r2SCAN+rVV10 predicts that amorphous silicon barium oxynitride (Ba/(Si+Ba) = 0.19, N/(N+O) = 0.77) (remark: a learned potential made the glass) has a vibrational entropy at 300 K of 1.71 k_B per atom and a zero-point energy of 99.4 meV/atom.

r2SCAN+rVV10 predicts that amorphous As26In12Te62 (remark: a learned potential made the glass) has a vibrational entropy at 300 K of 5.75 k_B per atom and a zero-point energy of 19.6 meV/atom.

r2SCAN+rVV10 gives amorphous hafnium lanthanum silicon barium oxynitride (La/(Hf+La+Si+Ba) = 0.28, Si/(Hf+La+Si+Ba) = 0.08, Ba/(Hf+La+Si+Ba) = 0.06, N/(N+O) = 0.14) (remark: a learned potential made the glass) a vibrational entropy at 300 K of 2.68 k_B per atom and a zero-point energy of 64.2 meV/atom.

r2SCAN+rVV10 predicts that a-Hf0.9Al0.05La0.05O1.95 (remark: a learned potential made the glass) has a vibrational entropy at 300 K of 2.44 k_B per atom and a zero-point energy of 67.7 meV/atom.